{"compound": "intermetallic CrFe2Pt8", "space_group": "#12", "method": "r2SCAN", "electronic DOS at the Fermi energy [per eV per atom]": 0.70}
{"compound": "LaMg2InGe (lanthanum magnesium indium germanide)", "space_group": "#107", "method": "r2SCAN", "electronic DOS at the Fermi energy [per eV per atom]": 0.42}
{"compound": "LaNiCuIn2", "space_group": "P4/nmm", "method": "r2SCAN", "electronic DOS at the Fermi energy [per eV per atom]": 0.68}
{"compound": "intermetallic SrLaIr", "space_group": "#11", "method": "r2SCAN", "electronic DOS at the Fermi energy [per eV per atom]": 0.43}
{"compound": "Fe5B3 (iron boride)", "space_group": "#140", "method": "r2SCAN", "electronic DOS at the Fermi energy [per eV per atom]": 0.46}
{"compound": "Sc8C3OS3", "space_group": "#166", "method": "r2SCAN", "electronic DOS at the Fermi energy [per eV per atom]": 0.35}
{"compound": "intermetallic Sc3Co8Zn", "space_group": "#160", "method": "r2SCAN", "electronic DOS at the Fermi energy [per eV per atom]": 0.95}
{"compound": "Y2FePtC (yttrium iron platinum carbide)", "space_group": "#123", "method": "r2SCAN", "electronic DOS at the Fermi energy [per eV per atom]": 0.50}